Calculations on MgFe4Pt5 (space group P4/mmm, tetragonal) with r2SCAN with spin–orbit coupling yield a total spin magnetisation (μ₀M_spin) of 1.19 T.
Calculations on Ni5Ir (space group Cmmm, orthorhombic) with r2SCAN with spin–orbit coupling yield a total spin magnetisation (μ₀M_spin) of 0.79 T.
With r2SCAN with spin–orbit coupling, we obtain for NbFeRuPt (space group Pmmm, orthorhombic) a total spin magnetisation (μ₀M_spin) of 0.54 T.
With r2SCAN with spin–orbit coupling, we obtain for HfFe6Ga6 (space group Immm, orthorhombic) a total spin magnetisation (μ₀M_spin) of 0.90 T.
Calculations on V3Sb2 (space group C2/m) with r2SCAN with spin–orbit coupling yield a total spin magnetisation (μ₀M_spin) of 0.24 T.
Calculations on SrCrNiAs2 (space group I-4m2) with r2SCAN with spin–orbit coupling yield a total spin magnetisation (μ₀M_spin) of 0.24 T.
Calculations on TiWCr (space group I4mm, tetragonal) with r2SCAN with spin–orbit coupling yield a total spin magnetisation (μ₀M_spin) of 0.05 T.
Calculations on CoNi15 (space group P4/mmm, tetragonal) with r2SCAN with spin–orbit coupling yield a total spin magnetisation (μ₀M_spin) of 0.92 T.